Simulation summary

| Formula | Symmetry | Functional | Remark | Result |
|---|---|---|---|---|
| CoMn2O4 | I41/amd | r²SCAN+U | the magnetic order is undecided | magnetic moment 0.00 μB per formula unit |
| KZr3Se4 | P-6m2 | DFT (r2SCAN) | - | net magnetic moment 0.50 μB per formula unit |
| K3Mn2O8 | R-3m | r²SCAN+U | the magnetic order is undecided | net magnetic moment 1.00 μB per formula unit |
| CoFe2Ni | P-6m2, no. 187 | RPBE | another spin order may be lower | total spin moment 7.38 μB/formula unit |
| Sn3Ti5 | P6_3/mcm, no. 193 | DFT (r2SCAN) | - | magnetic moment 0.00 μB per formula unit |
| La2CF | P-3m1 | DFT (r2SCAN) | - | magnetic moment per formula unit 0.00 μB |
| Sn4PdLa2 | Amm2, no. 38 | DFT (r2SCAN) | - | net magnetic moment 0.00 μB/formula unit |
| Th3Ca3Sb2Se6 | C2, no. 5 | DFT (r2SCAN) | - | net magnetic moment 0.00 μB per formula unit |
| Fe2PtB3 | Cmcm | DFT (r2SCAN) | not the ground state | total magnetic moment 3.00 μB per formula unit |
| Be2Ba7O6Te3 | R-3m, no. 166 | DFT (r2SCAN) | - | net moment per formula unit 0.00 μB |
| ThTeSe4 | Cmc2_1, no. 36 | optB86b-vdW | - | total magnetic moment per formula unit 0.00 μB |
| YbB6 | Pm-3m, no. 221 | DFT (r2SCAN) | - | net moment 0.00 μB/formula unit |
| Mn2BaP2 | P-3m1, no. 164 | WC | other calculations of this phase find no net moment | net magnetic moment 3.60 μB/formula unit |
| Li3P11 | Cm, no. 8 | rev-vdW-DF2 | - | total magnetic moment per formula unit 0.00 μB |
| Ga2V2Ti | P4/mbm, no. 127 | DFT (r2SCAN) | - | magnetic moment 0.00 μB per formula unit |
| Lu2O4 | P2_1/c, no. 14 | DFT (r2SCAN) | - | total magnetic moment per formula unit 0.00 μB |
| FeTi2SeS2 | C2, no. 5 | DFT (PBE) | - | net moment per formula unit 0.00 μB |
| Mn6B2C | C2/m | DFT (r2SCAN) | the magnetic order is undecided | net magnetic moment 3.4 μB/formula unit |
| GdAsSO2 | Cm, no. 8 | DFT (PBEsol) | another spin order may be lower | total spin moment 6.83 μB/formula unit |
| garnet-type Sm3Li3Te2O12 | - | r²SCANh | 4f moments left out | magnetic moment 0.00 μB/formula unit |
| Sn2Mn3Ti3 | P-6m2, no. 187 | DFT (PBE) | doubtful; another spin order may be lower | magnetic moment per formula unit 5.34 μB |
| ScI3O9 | P6_3, no. 173 | DFT (r2SCAN) | - | magnetic moment 0.00 μB per formula unit |
| SbI3Cl8 | P-1, no. 2 | r²SCAN+rVV10 | - | net moment 0.00 μB/formula unit |
| Co3TaS4 | P-43m, no. 215 | SCAN | not the ground state | net moment 6.0 μB per formula unit |
| MgSiF6 | P312, no. 149 | DFT (r2SCAN) | - | net moment 0.00 μB/formula unit |
| Co2MgO3 | Cmmm, no. 65 | hybrid DFT (HSE06) | other calculations of this phase find no net moment | magnetic moment 2.00 μB per formula unit |
| CoCu2TeO6 | Ibca, no. 73 | r²SCAN+U+rVV10 | the magnetic order is undecided | net magnetic moment 1.0 μB/formula unit |
| cubic Heusler GaMnNi2 | - | OFR2 | - | net magnetic moment 4.26 μB/formula unit |
| Os3PaB | Pm-3m, no. 221 | DFT (r2SCAN) | - | magnetic moment 0.00 μB/formula unit |
| Sm2Ti2O7 | Fd-3m | hybrid DFT (HSE06) | 4f moments left out | magnetic moment per formula unit 0.00 μB |
| OsRbF6 | R-3m, no. 166 | hybrid DFT (HSE06) | other calculations of this phase find no net moment | total spin moment 3.00 μB per formula unit |
| Ni2La3O7 | I4/mmm, no. 139 | DFT (r2SCAN) | - | total spin moment 0.00 μB per formula unit |